DFT results

r²SCAN predicts that Ni2HfSi (P63/mmc) has a cell volume of 107.6 Å³ and a number of atoms in the cell of 8.
r²SCAN predicts that CaY2H4O2 (C2/m) has a unit cell volume of 230.9 Å³ and a number of formula units Z of 2.
PET-OMat-S (machine-learned potential) gives CoNiCu2 (R3m) a unit cell volume (hexagonal axes) of 135.4 Å³ and a number of atoms in the cell of 12.
GGA-PBE gives Sr2ZnWS6 (Fm-3m) a conventional cell volume of 894.3 Å³ and a number of atoms in the cell of 40.
GGA-PBEsol gives Na2S3 (sodium trisulfide) (Fdd2) a cell volume (Z = 8) of 990.0 Å³.
PET-OMat-S (machine-learned potential) predicts that NbNiSi (F-43m) has a volume of the unit cell of 182.7 Å³ and a number of atoms in the cell of 12.
r2SCAN+U+rVV10 gives Fe2SnI8 (C2/m) a unit cell volume (Z = 2) of 900.7 Å³.
MACE-MPA-0 (machine-learned potential) gives LiTiPb2O6 (R3) a unit cell volume (hexagonal axes, 30 atoms) of 414.0 Å³ and a volume per atom of 13.80 Å³.
r²SCAN predicts that antiperovskite Ca3SbN has a volume of the conventional unit cell of 113.8 Å³, a number of atoms in the cell of 5 and a volume per atom of 22.77 Å³.
rev-vdW-DF2 gives TaSn3S6Se2 (Pm) a unit cell volume of 282.5 Å³ and a number of atoms in the cell of 12.
GGA-PBE predicts that CdSnO3 (cadmium metastannate) (C2/m) has a conventional cell volume of 289.2 Å³ and a number of formula units Z of 4.
GGA-PBEsol gives PbZn3Se2Te2 (Cm) a conventional cell volume of 442.4 Å³, a number of atoms in the cell of 16 and a volume per atom of 27.65 Å³.